HSE12s predicts that NbVZrN3 (space group P3m1, trigonal) has a cell volume (6 atoms) of 61.60 Å³ and a volume per atom of 10.27 Å³.
SevenNet-0 (machine-learned potential) predicts that Mg2Pb (space group Fm-3m) has a unit cell volume of 332.0 Å³, a number of atoms in the cell of 12 and a volume per atom of 27.67 Å³.
DFT-PBEsol predicts that CoBaS2 (space group P4/nmm, tetragonal) has a cell volume (Z = 2) of 161.6 Å³.
DFT-PBEsol gives TiHfN2S (space group I4mm, tetragonal) a volume of the conventional unit cell of 180.3 Å³, a number of formula units Z of 2 and a volume per atom of 18.03 Å³.
hybrid DFT (HSE06) gives Be2GeTiP4 (space group I-4, tetragonal) a cell volume V of 287.9 Å³ and a number of atoms in the cell of 16.
revTPSS predicts that In4AlSbPAs5 (space group Cm) has a unit cell volume of 665.0 Å³ and a number of formula units Z of 2.
rVV10 gives PtSnHfSe6 (space group R3, rhombohedral) a unit cell volume (hexagonal axes) of 688.4 Å³ and a number of formula units Z of 3.
rigid-ion Morse (force field) predicts that Cu2O (space group Pn-3m) has a unit cell volume (6 atoms) of 77.88 Å³.
DFT-PBE predicts that wurtzite BP (space group P63mc) has a unit cell volume of 47.07 Å³, a number of atoms in the cell of 4 and a volume per atom of 11.77 Å³.
DFT (r2SCAN) gives BePb3SSe3 (space group Cm, monoclinic) a unit cell volume of 445.0 Å³ and a number of atoms in the cell of 16.
PET-OMat-S (machine-learned potential) gives AlCu4 (space group P213, cubic) a unit cell volume (20 atoms) of 250.5 Å³.
rev-vdW-DF2 gives tetragonal barium carbide a unit-cell volume (Z = 2) of 135.6 Å³.